| crystal | symmetry | theory | result |
|---|---|---|---|
| Ca2Pd4Sn3 | Cmce | DFT (r2SCAN) | volume of the unit cell 746.6 Å³; number of atoms in the cell 36 |
| strontium hexaboride (SrB₆) | Pm3̄m | WC | volume of the unit cell (Z = 1) 72.91 Å³; volume per atom 10.42 Å³ |
| La6Pb3O2 | I4/mmm | DFT (r2SCAN) | volume of the unit cell 653.8 Å³; number of formula units Z 2 |
| SrPdAgAsSb | P4/nmm | r2SCAN+SOC | volume of the unit cell (10 atoms) 231.0 Å³ |
| AlIn₂GaAs₃P | Cm | PBEsol+D3(BJ) | volume of the unit cell 384.3 Å³; number of formula units Z 2 |
| RbNaLi₂S₂ | P4mm | DFT (LDA) | volume of the unit cell (6 atoms) 121.8 Å³; volume per atom 20.29 Å³ |
| B1 cadmium oxide | - | DFT-PBEsol | volume of the unit cell (8 atoms) 104.3 Å³; volume per atom 13.04 Å³ |
| alpha-quartz-type carbon dioxide | - | DFT-PBE | volume of the unit cell (9 atoms) 66.61 Å³ |